{"compound": "Zr₅Mn intermetallic", "space_group": "C2/m", "method": "r2SCAN", "volume [A^3/atom]": 21.7}
{"compound": "Cd₂GeSe₄", "space_group": "Ama2", "method": "PBEsol", "remark": "doubtful: it relaxed to a cell whose proportions differ from the given one's by over 8%", "volume [A^3/atom]": 26.7}